DFT results

| compound | symmetry | system | observed | functional | remark | result |
|---|---|---|---|---|---|---|
| BaLa3In4 | Pmma | - | - | DFT (r2SCAN) | - | Ba 5d PDOS at EF (states/eV/Ba atom) 0.49; La 5d PDOS at EF (states/eV/La atom) 0.70; La 4f PDOS at EF (states/eV/La atom) 0.072; In 5s PDOS at EF (states/eV/In atom) 0.040; In 5p PDOS at EF (states/eV/In atom) 0.29 |
| CeNCl | P4/nmm | - | - | DFT (r2SCAN) | - | density of states effective mass for electrons 28 mₑ; conduction band effective density of states Nc at 300 K 3.8e+21 per cm³; energy separation between the two lowest conduction bands 0.00 eV; mh 2.1 mₑ; hole DOS effective mass 10 mₑ; hole effective density of states (Nv) at 300 K 8.3e+20 per cm³ |
| YCu2O4 | I41/a | - | - | DFT (r2SCAN) | - | convex hull distance ΔE_hull 0.0 meV atom⁻¹; cohesive energy 5.23 eV per atom; D_calc 6.12 g/cm3 |
| Rb2NiBr5 | I4mm | - | - | hybrid DFT (HSE06) | - | lattice parameter a 7.614 Å; c lattice constant 9.879 Å; D_calc 3.648 g/cm3; ⟨dNN⟩ 2.705 Å; minimum interatomic distance 2.381 Å |
| LaCu2Al4Si | P4/nmm | - | - | DFT (r2SCAN) | - | imaginary part of the interband dielectric function at 0.5 eV 48; imaginary part of the interband dielectric function at 0.75 eV 36; imaginary part of the interband dielectric function at 1 eV 33; imaginary part of the interband dielectric function at 1.25 eV 24; imaginary part of the interband dielectric function at 1.5 eV 23; imaginary part of the interband dielectric function at 2 eV 19 |
| CsBa2Mn2F11 | I4/mmm | - | - | r2SCAN+U shifted to the HSE06 gap | - | absorption threshold for vertical transitions at α = 1 μm⁻¹ 3.80 eV; calculated excess of the optical onset over the energy gap 0.10 eV; absorption threshold for vertical transitions at α = 10 μm⁻¹ 6.53 eV; absorption coefficient at 589 nm from direct transitions 0.00 per μm; ideal PCE at 0.5 μm absorber thickness (direct transitions only) 0.2 % |
| Sc3PtZn3Si2 | P-62m | - | - | DFT (r2SCAN) | - | imaginary part of the interband dielectric function at 3 eV 15; imaginary part of the interband dielectric function at 5 eV 11 |
| Cu3Mn4S8 | Cm | - | - | DFT (r2SCAN) | - | second-order elastic constant C11 105 GPa; second-order elastic constant C12 44.3 GPa; second-order elastic constant C13 48.9 GPa; second-order elastic constant C22 136 GPa; second-order elastic constant C23 42.8 GPa; second-order elastic constant C33 117 GPa |
| AgBiIn4S8 | R3m | - | - | DFT (r2SCAN) | - | mean Bader effective charge QB of Ag 0.47 e; mean Bader effective charge QB of Bi 1.39 e; mean Bader effective charge QB of In 1.43 e; mean Bader effective charge QB of S -0.95 e |
| bilayer with HfSeS on top of MoSi2N4 | - | - | - | r2SCAN+rVV10 | - | interlayer binding energy 16.8 meV/Å²; interfacial distance 3.32 Å; interface dipole 0.0942 eV |
| MgHf2Ir3 | P4/mmm | - | - | DFT (r2SCAN) | - | average interband contribution to Im(ε) in the 800–2500 nm range 28 |
| BaNi2S4 | P21/m | holes | - | r2SCAN + SOC | The undoped crystal's own electrons and holes change the coefficient by 10 μV/K or more up to 10¹⁸ per cm³ at 600 K and up to 10²⁰ at 900 K, and the second set's often at heavier doping and lower temperature too. Those values, of which some even have their sign reversed, hang on the gap, and on giving electrons and holes the same relaxation time. r2SCAN usually makes a gap too narrow. HSE06 gives these bands a gap of 1.95 eV | thermoelectric power at 300 K and a carrier density of 1e+18 cm⁻³ 663 uV/K; thermoelectric power at 300 K and a carrier density of 1e+19 cm⁻³ 464 uV/K; thermoelectric power at 300 K and a carrier density of 1e+20 cm⁻³ 269 uV/K; thermoelectric power at 300 K and a carrier density of 1e+21 cm⁻³ 97 uV/K |
| USb2O6 | C2/m | - | - | r2SCAN+rVV10 | - | Pugh ratio (K/G) 1.25; speed of sound (longitudinal) 3.73 km s⁻¹; transverse speed of sound 2.32 km s⁻¹; average sound velocity 2.56 km s⁻¹; Debye temperature 311 K; minimum lattice thermal conductivity 0.78 W/m·K |
| H-type La2Si2O7 | P-1 | La_i, optimal growth conditions for forming the defect | - | r2SCAN with HSE06 band edges | further charges may be stable | defect formation energy at the valence band maximum (q = +3) -6.79 eV; defect formation energy at the valence band maximum (q = +2) -2.20 eV; defect formation energy at the valence band maximum (q = +1) 2.50 eV |
| ordered Ba0.5Sr2.5Ga2 | C2/m | - | - | DFT (r2SCAN) | - | second-order elastic constant C44 16.7 GPa; second-order elastic constant C55 8.5 GPa; second-order elastic constant C66 10.5 GPa; second-order elastic constant C15 2.5 GPa; second-order elastic constant C25 -1.1 GPa; second-order elastic constant C35 0.4 GPa |
| rhombohedral BiI3 | R-3 | - | - | r2SCAN + SOC | - | σ/τ (undoped, 900 K) 0.0011 ×10¹⁸ per Ω m s |
| CuTiO3 | P-1 | - | - | DFT (r2SCAN) | - | shear modulus 63.9 GPa; Young's modulus of elasticity 164 GPa; Poisson's ratio ν 0.29; D_calc 5.03 g/cm3; hydrostatic bulk modulus 91.3 GPa; universal anisotropy factor AU 3.2 |
| Ba2Sr6Cu3Co5O24 | P2 | - | - | r2SCAN+U | - | number of electrons in occupied 5p states per Ba atom 5.9; occupied Ba 5p band centre relative to EF -9.83 eV; number of electrons in occupied 3d states per Cu atom 8.9; occupied Cu 3d band centre relative to EF -3.32 eV; number of electrons in occupied 3d states per Co atom 6.8; occupied Co 3d band centre relative to EF -4.95 eV |
| MoAl3 | C2/m | - | - | r2SCAN + SOC | The undoped crystal's own electrons and holes change the coefficient by 10 μV/K or more up to 10²⁰ per cm³ at 300 K, up to 10²¹ at 600 K and up to 10²¹ at 900 K, and the second set's often at heavier doping and lower temperature too. Those values, of which some even have their sign reversed, hang on the overlap, and on giving electrons and holes the same relaxation time. HSE06 gives these bands a gap of 0.09 eV | largest principal value of the undoped σ/τ tensor at 300 K 5.2 ×10¹⁸ per Ω m s; largest principal value of the undoped σ/τ tensor at 600 K 9.3 ×10¹⁸ per Ω m s; largest principal value of the undoped σ/τ tensor at 900 K 14 ×10¹⁸ per Ω m s; σ2/τ (undoped, 300 K) 3.9 ×10¹⁸ per Ω m s; σ2/τ (undoped, 600 K) 7.3 ×10¹⁸ per Ω m s; σ2/τ (undoped, 900 K) 12 ×10¹⁸ per Ω m s |
| AgNi2VS4 | P-42m | - | - | DFT (r2SCAN) | - | one-dimensional rms displacement of Ag atoms at 0 K 0.054 Å; one-dimensional rms displacement of Ni atoms at 0 K 0.053 Å; one-dimensional rms displacement of V atoms at 0 K 0.042 Å; one-dimensional rms displacement of S atoms at 0 K 0.054 Å |
| YScAg4 | P4/mmm | - | - | DFT (r2SCAN) | - | wavelength of the reflectance dip 390 nm; R at the reflectance dip 36 % |
| C13H12AgN3O3 | P-1 | - | - | r2SCAN+rVV10 | - | second-order elastic constant C44 17.7 GPa; second-order elastic constant C55 5.3 GPa; second-order elastic constant C66 3.9 GPa; second-order elastic constant C14 2.5 GPa; second-order elastic constant C15 0.0 GPa; second-order elastic constant C16 -1.3 GPa |
| trigonal SiO2(10-10)/cubic ZnS(110) stack | - | - | the interface of SiO2 with ZnS: valence band offset = 2.8 eV (ZnS's edge is the higher, (111) face) | r2SCAN+rVV10 with HSE06 band edges | - | valence band offset Ev(SiO2) − Ev(ZnS) -2.27 eV |
| Dion–Jacobson RbNdTa2O7 | P4/mmm | - | - | DFT (r2SCAN) | - | shear modulus 33.2 GPa; Young's modulus of elasticity 88.4 GPa; Poisson's ratio ν 0.33; D_calc 7.00 g/cm3; hydrostatic bulk modulus 81.8 GPa; universal anisotropy factor AU 12 |
| Ba2MgWO6(100)/monoclinic Al2O3(100) junction | - | - | - | r2SCAN+rVV10 | - | interface separation energy 1.92 J m-2; shortest interatomic distance across the interface 1.96 Å; interface dipole -0.86 eV |
| ScTiNi2Sn2 | R3m | - | - | DFT (r2SCAN) | - | mean Bader effective charge QB of Sc 1.55 e; mean Bader effective charge QB of Ti 1.41 e; mean Bader effective charge QB of Ni -1.11 e; mean Bader effective charge QB of Sn -0.37 e |
| Sr3MgSi2O8 | C2/c | at 600 K | - | DFT (r2SCAN) | - | frequency at 50% cumulative lattice thermal conductivity for 100 nm grains 92 cm⁻¹; frequency at 90% cumulative lattice thermal conductivity for 100 nm grains 412 cm⁻¹ |
| RbPuTe4 | P4/nbm | - | - | r2SCAN+rVV10 shifted to the HSE06 gap | - | refractive index for 589 nm light polarised normal to the c axis 3.92; n (E ∥ c, λ = 589 nm) 2.63 |
| smirnite (Bi2O2(TeO3)) | - | Fe_Te | - | DD-RSH-CAM | - | (-/2-) double acceptor level above the valence band 2.86 eV; (-/2-) double acceptor level below the conduction band 0.93 eV |
| BiTaO4 | Pnna | evaluated at temperature T = 300 K | - | DFT (r2SCAN) | - | median mean free path (MFP) of heat-conducting phonons 8.8 nm; median vg (heat carriers) 1.9 km s⁻¹; median lifetime of the phonons responsible for heat conduction 5.6 ps |
| C18F16 | P-1 | - | - | r2SCAN+rVV10 | - | mean Bader effective charge QB of C 0.59 e; mean Bader effective charge QB of F -0.66 e |
| LaAgOTe | P4/nmm | La_Ag | - | r2SCAN with HSE06 band edges | - | (-/2-) double acceptor level above the valence band 1.71 eV; (-/2-) double acceptor level below the conduction band 0.69 eV; (2-/3-) triple acceptor level above the valence band 2.07 eV; (2-/3-) triple acceptor level below the conduction band 0.33 eV; (3-/4-) transition level above the valence band 2.17 eV; (3-/4-) transition level below the conduction band 0.23 eV |